Calculated properties

PBEsol, with HSE06's band energies run on hexagonal molybdenum disulphide (space group P6₃/mmc) finished: weighted hole mobility μ(m*_DOS/m_e)^(3/2) = 230 cm²/Vs, in-plane hole mobility (basal plane) = 550 cm²/Vs